Computed values

r2SCAN predicts that neodymium scandium silicide (Nd2ScSi2) (P4/mbm) has a reflectance (450 nm) of 46 %, a reflectance (550 nm) of 46 %, a reflectance (633 nm) of 47 % and a reflectance (650 nm) of 47 %.
r2SCAN predicts that Zr6In5Ga (Immm) has a reflectance (450 nm) of 46 %, a reflectance (550 nm) of 46 %, a reflectance (633 nm) of 49 % and a reflectance (650 nm) of 49 %.
r2SCAN gives LaRhSn5 intermetallic (P4/mmm) a reflectance (450 nm) of 60 %, a reflectance (550 nm) of 63 %, a reflectance (633 nm) of 63 % and a reflectance (650 nm) of 62 %.
r2SCAN predicts that ScIrSn2 intermetallic (Cmcm) has a reflectance (450 nm) of 49 %, a reflectance (550 nm) of 53 %, a reflectance (633 nm) of 56 % and a reflectance (650 nm) of 57 %.
r2SCAN predicts that AgAu4Zn8 intermetallic (Pmm2) has a reflectance (450 nm) of 67 %, a reflectance (550 nm) of 71 %, a reflectance (633 nm) of 72 % and a reflectance (650 nm) of 72 %.
r2SCAN gives MgCuIn2 intermetallic (P4mm) a reflectance (450 nm) of 85 %, a reflectance (550 nm) of 87 %, a reflectance (633 nm) of 88 % and a reflectance (650 nm) of 88 %.
r2SCAN gives palladium zinc phosphide (Pd6Zn2P) (P-62m) a reflectance (450 nm) of 50 %, a reflectance (550 nm) of 51 %, a reflectance (633 nm) of 55 % and a reflectance (650 nm) of 56 %.
r2SCAN gives L12 LaTl3 (Pm-3m) a reflectance (450 nm) of 57 %, a reflectance (550 nm) of 74 %, a reflectance (633 nm) of 77 % and a reflectance (650 nm) of 76 %.
r2SCAN gives Sr2AuIn2 intermetallic (Amm2) a reflectance (450 nm) of 44 %, a reflectance (550 nm) of 43 %, a reflectance (633 nm) of 56 % and a reflectance (650 nm) of 59 %.
r2SCAN predicts that Au4AlSn5 intermetallic (C2/m) has a reflectance (450 nm) of 69 %, a reflectance (550 nm) of 70 %, a reflectance (633 nm) of 71 % and a reflectance (650 nm) of 72 %.
r2SCAN gives Ni5PtZn2 (Cmmm) a reflectance (450 nm) of 60 %, a reflectance (550 nm) of 65 %, a reflectance (633 nm) of 66 % and a reflectance (650 nm) of 66 %.
r2SCAN predicts that calcium cobalt boride (Ca2Co5B4) (Fmmm) has a reflectance (450 nm) of 43 %, a reflectance (550 nm) of 50 %, a reflectance (633 nm) of 48 % and a reflectance (650 nm) of 48 %.
r2SCAN predicts that CaMg3Cu8 intermetallic (R3m) has a reflectance (450 nm) of 57 %, a reflectance (550 nm) of 72 %, a reflectance (633 nm) of 76 % and a reflectance (650 nm) of 78 %.
r2SCAN gives NbNi2Rh (Pmmn) a reflectance (450 nm) of 62 %, a reflectance (550 nm) of 60 %, a reflectance (633 nm) of 60 % and a reflectance (650 nm) of 60 %.
r2SCAN gives Ta2V3Ir intermetallic (P6_3/mmc) a reflectance (450 nm) of 59 %, a reflectance (550 nm) of 61 %, a reflectance (633 nm) of 61 % and a reflectance (650 nm) of 60 %.
r2SCAN+rVV10 predicts that rubidium europium sulfide (RbEuS2) (R-3m) has a reflectance (450 nm) of 16 %, a reflectance (550 nm) of 12 %, a reflectance (633 nm) of 13 % and a reflectance (650 nm) of 13 %.